formula & symmetry & system & functional & remark & result \\
\hline
melt-quenched amorphous Na$_{2}$O-doped SiO$_{2}$ (8.7 mol% Na$_{2}$O) & - & - & r2SCAN+rVV10 & a learned potential made the glass & specific heat capacity in the harmonic approximation at 100 K 0.293 J/(g K); specific heat capacity in the harmonic approximation at 150 K 0.446 J/(g K); specific heat capacity in the harmonic approximation at 200 K 0.572 J/(g K); specific heat capacity in the harmonic approximation at 250 K 0.676 J/(g K); specific heat capacity in the harmonic approximation at 300 K 0.763 J/(g K); specific heat capacity in the harmonic approximation at 400 K 0.895 J/(g K) \\
cubic IrRbCs$_{2}$Cl$_{6}$ & No. 225 & - & r2SCAN+rVV10 & - & ΔE$_{hull}$ 8 meV per atom; cohesive energy 3.53 eV per atom; density 4.07 g cm⁻³; SOC-corrected formation energy -1.749 eV per atom \\
tetragonal PdRuHf$_{2}$Sb$_{2}$ & No. 122 & - & DFT (r2SCAN) & - & volume per atom 20.8 A^3/atom \\
rhombohedral SnIn$_{2}$MgO$_{6}$ & No. 146 & - & DFT (r2SCAN) & - & 11 component of the elastic stiffness tensor in Voigt notation 296 GPa; 12 component of the elastic stiffness tensor in Voigt notation 138 GPa; 13 component of the elastic stiffness tensor in Voigt notation 98.4 GPa; 33 component of the elastic stiffness tensor in Voigt notation 232 GPa; 44 component of the elastic stiffness tensor in Voigt notation 73.3 GPa; 14 component of the elastic stiffness tensor in Voigt notation 10.5 GPa \\
orthorhombic SnSe & No. 42 & - & r2SCAN+rVV10 & - & interband imaginary permittivity ε″ at 3 eV 19; interband imaginary permittivity ε″ at 5 eV 5.6 \\
NbSiAs & P4/nmm & - & DFT (r2SCAN) & - & lightness (L*) 75; CIELAB a* (+ red, − green) 1; CIELAB yellow-blue coordinate b* -5; CIELAB chroma C* 5 \\
tetragonal AlHf$_{4}$Ge & No. 97 & - & DFT (r2SCAN) & - & interband imaginary permittivity ε″ at 0.5 eV 69; interband imaginary permittivity ε″ at 0.75 eV 32; interband imaginary permittivity ε″ at 1 eV 26; interband imaginary permittivity ε″ at 1.25 eV 23; interband imaginary permittivity ε″ at 1.5 eV 18; interband imaginary permittivity ε″ at 2 eV 15 \\
hexagonal TaIn$_{4}$Ni$_{8}$Te$_{8}$(0001) surface & No. 194 & no spin & r2SCAN+rVV10 & - & surface energy per unit area 0.91 J/m^2 \\
monoclinic YbO$_{2}$ & No. 12 & - & DFT (r2SCAN) & - & energy offset ΔE to the next same-spin valence band 0.02 eV \\
orthorhombic SnLa$_{4}$Te$_{2}$S & No. 74 & - & r2SCAN+rVV10 & - & computed electronic band gap 0.00 eV \\
triclinic Al$_{8}$In$_{8}$Ag$_{16}$PoSe$_{31}$ & No. 1 & - & HSEsol & - & formation energy from the elements -0.62 eV per atom \\
monoclinic Au$_{5}$La$_{4}$Ge$_{2}$ & No. 10 & - & DFT (r2SCAN) & - & DOS at E$_{F}$ 0.57 per eV per atom \\
Zr$_{2}$Lu$_{2}$O$_{7}$ pyrochlore & - & - & hybrid DFT (HSE06) & - & formation energy from the elements -3.57 eV per atom \\
orthorhombic SnPd$_{3}$Mg$_{2}$ & No. 65 & - & DFT (r2SCAN) & - & ⟨V$_{Bader}$⟩(Mg) 5.6 Å^3; ⟨V$_{Bader}$⟩(Pd) 23.2 Å^3; ⟨V$_{Bader}$⟩(Sn) 18.1 Å^3 \\
monoclinic C$_{7}$H$_{3}$F$_{2}$P & No. 11 & - & r2SCAN+D3(BJ) & - & volume per atom 13.0 A^3/atom \\
trigonal Sn$_{2}$TiSe$_{6}$ & No. 162 & on the lattice of TiSn2S6 & rVV10 & - & DOS within ~0.2 eV of E$_{F}$ 0.463 states/eV per atom \\
tetragonal Zn$_{3}$TaTi$_{2}$ & No. 123 & - & DFT (r2SCAN) & - & maximum integrated spin magnetization within an atomic sphere 0.74 Bohr magnetons \\
B2 AgLi(110) surface & - & - & the study of adsorption in the RPA (on RPBE's orbitals and structures) & - & RPA energy of atop CO relative to its most stable non-atop site -0.24 eV \\
AuInGeSe2S2 & P-4 & 2 + 2 superlattice & DFT (r2SCAN) & doubtful & hole effective mass m$_{h}$* harmonically averaged over directions 1.082 mₑ \\
triclinic BiAg$_{2}$SrF$_{8}$ & No. 2 & - & DFT (r2SCAN) & - & cell parameter a 4.066 Å; lattice constant b 5.598 Å; lattice constant c 8.000 Å; density 6.086 g cm⁻³; average distance from each atom to its closest neighbor 2.285 Å \\
orthorhombic Ga$_{15}$Pt$_{6}$Sc$_{2}$ & No. 63 & no spin & DFT (r2SCAN) & - & density 9.96 g cm⁻³; cohesive energy 4.38 eV per atom; electronic density of states at the Fermi level N(E$_{F}$) 0.264 per eV per atom \\
cubic Ga$_{13}$Tb$_{4}$ & No. 229 & - & DFT (r2SCAN) & - & compression modulus 75 GPa \\
cubic IrMoVTi & No. 216 & - & rMS-RPBEl & - & volume per atom 14.4 A^3/atom \\
rhombohedral Hf$_{2}$Nb$_{2}$C$_{3}$ & No. 160 & on the lattice of Cr2Hf2C3 & DFT (r2SCAN) & - & average distance from each atom to its closest neighbor 2.137 Å; average distance from the Nb site to its first coordination shell 2.149 Å \\
Ag4Te3S8 & R-3m & - & DFT (r2SCAN) & - & band center ε_3p − E$_{F}$ of occupied S states -3.50 eV \\
CaV2O6 & C2/m & holes & r2SCAN + spin-orbit coupling & The holes are so heavy that they may hop rather than move in bands, which the calculation assumes & Seebeck coefficient at 600 K and a carrier concentration of 1e+18 cm⁻³ 855 uV/K; Seebeck coefficient at 600 K and a carrier concentration of 1e+19 cm⁻³ 657 uV/K; Seebeck coefficient at 600 K and a carrier concentration of 1e+20 cm⁻³ 459 uV/K; Seebeck coefficient at 600 K and a carrier concentration of 1e+21 cm⁻³ 262 uV/K \\
crystalline HfNb in contact with HfO$_{2}$, with 7 interfacial O atoms per nm² & - & - & r2SCAN with HSE06 band edges & a learned potential made the glass; doubtful & p-SBH 4.258 eV \\
GaAl2P3 & Immm & on the lattice of GaAl2As3 & DFT (PBEsol) & - & minimum optical phonon frequency ω$_{min}$ at the Γ point (imaginary modes negative) 35.70 cm⁻¹ \\
monoclinic FeP$_{3}$O$_{11}$ & No. 15 & - & hybrid DFT (HSE06) & - & largest unsigned sphere-projected magnetic moment among iron sites 4.14 Bohr magnetons \\
monoclinic AuAgS & No. 11 & mobile electrons & HSE06 + spin-orbit coupling & - & Seebeck coefficient at 300 K and a carrier concentration of 1e+18 cm⁻³ -300 uV/K; Seebeck coefficient at 300 K and a carrier concentration of 1e+19 cm⁻³ -127 uV/K; Seebeck coefficient at 300 K and a carrier concentration of 1e+20 cm⁻³ -35 uV/K \\
triclinic TiRb$_{3}$F$_{6}$ & No. 2 & - & r2SCAN+U & - & 4p-projected electron count per Rb site in the occupied bands 6.0; band center ε_4p − E$_{VBM}$ of occupied Rb states -11.54 eV; 3d-projected electron count per Ti site in the occupied bands 2.0; band center ε_3d − E$_{VBM}$ of occupied Ti states -3.66 eV; 2p-projected electron count per F site in the occupied bands 5.7; band center ε_2p − E$_{VBM}$ of occupied F states -5.53 eV \\
Sn2GeSTe2 & Cm & - & PET-OMat-S (machine-learned potential) & - & volume per atom 29.0 A^3/atom \\